Simulation summary

r²SCAN run on SnPtNi in P6_3/mmc, #194 finished: cell volume V (6 atoms) = 91.08 Å³
PET-MAD-S 1.6 (machine-learned potential) run on CaBr2 in Fm-3m, #225 finished: volume of the unit cell = 362.4 Å³, number of atoms in the cell = 12
r²SCAN run on Co2GeSiS6 in P42cm finished: unit cell volume (20 atoms) = 422.8 Å³
HSE06 run on RuPtP in F-43m finished: conventional cell volume (Z = 4) = 170.1 Å³
PBE run on NiFe3Pr in Pnma, #62 finished: cell volume (20 atoms) = 323.8 Å³
PET-OMat-S (machine-learned potential) run on Ni3MnFe in Cmcm, #63 finished: unit-cell volume = 231.1 Å³, number of formula units Z = 4, volume per atom = 11.55 Å³
r²SCAN run on AlCu2Ba in R-3m, #166 finished: unit cell volume (hexagonal axes) = 275.4 Å³, number of formula units Z = 3
r²SCAN run on Pd4ZrMg5 in P4/mmm, #123 finished: unit cell volume (10 atoms) = 170.6 Å³
r²SCAN run on O3-CoNaO2 finished: volume of the unit cell (hexagonal axes, 12 atoms) = 111.4 Å³, volume per atom = 9.280 Å³
r²SCAN run on PdHfSi in Pnma, #62 finished: cell volume = 191.9 Å³, number of atoms in the cell = 12
PBEsol run on In5PAs3Sb in R3m, #160 finished: volume of the unit cell (hexagonal axes) = 867.0 Å³, number of formula units Z = 3
r²SCAN run on BaB2S3O13 in Pnma, #62 finished: unit cell volume = 959.9 Å³, number of formula units Z = 4
r²SCAN run on Zn15Lu4 in Pmmm, #47 finished: unit-cell volume (19 atoms) = 323.8 Å³
PBE run on As2O3 in Fd-3m finished: cell volume V (Z = 16) = 1671 Å³, volume per atom = 20.89 Å³
PET-OMat-S (machine-learned potential) run on Co3PtSi4 in R3 finished: volume of the conventional unit cell (hexagonal axes, 24 atoms) = 283.5 Å³
r²SCAN run on GaBa2O3 in P2_1/c, #14 finished: volume of the conventional unit cell (48 atoms) = 927.8 Å³
PET-MAD-S 1.6 (machine-learned potential) run on AgLuS2 in R-3m finished: unit cell volume (hexagonal axes, Z = 3) = 248.2 Å³, volume per atom = 20.68 Å³
r2SCAN+rVV10 run on SnP2O7 in P2_12_12_1, #19 finished: unit cell volume (Z = 4) = 541.6 Å³
GFN1-xTB (tight binding) run on ZrTi3N4 in R-3m finished: unit cell volume (hexagonal axes) = 227.1 Å³, number of formula units Z = 3, volume per atom = 9.460 Å³
PET-OMat-S (machine-learned potential) run on Al3Ni in P-6m2, #187 finished: unit cell volume = 57.69 Å³, number of atoms in the cell = 4
MACE-MPA-0 (machine-learned potential) run on Pd2Si in Fm-3m, #225 finished: unit cell volume (Z = 4) = 188.4 Å³
HSE06 run on AuMn in P4/mmm, #123 finished: unit-cell volume = 34.32 Å³, number of formula units Z = 1, volume per atom = 17.16 Å³
PBE run on HgNiAsBr in P3m1, #156 finished: unit-cell volume (Z = 1) = 95.77 Å³
r²SCAN run on Ti3GaN2 in P6_3/mmc, #194 finished: unit cell volume = 141.0 Å³, number of atoms in the cell = 12
r²SCAN run on PtCo3 in P2/m, #10 finished: conventional cell volume = 96.56 Å³, number of atoms in the cell = 8
r²SCAN run on Tl4Sc10O3 in I4/mmm, #139 finished: unit-cell volume = 634.8 Å³, number of atoms in the cell = 34
EAM (force field) run on Cu3Au-type AuAg3 finished: cell volume = 67.25 Å³, number of atoms in the cell = 4, volume per atom = 16.81 Å³
r²SCAN run on SnCu2Tl2Te4 in Ibam, #72 finished: cell volume = 1106 Å³, number of formula units Z = 4
PBEsol run on Pd2NiGe4 in C2/m finished: cell volume (14 atoms) = 226.7 Å³
r²SCAN run on AlCd2Pt5Si7 in Cmm2, #35 finished: volume of the conventional unit cell = 1005 Å³, number of atoms in the cell = 60
r2SCAN+D4 run on CH4O2Se in P-1, #2 finished: unit cell volume (16 atoms) = 166.7 Å³
EAM (force field) run on Al5Ag in P-1, #2 finished: cell volume V = 99.90 Å³, number of formula units Z = 1, volume per atom = 16.65 Å³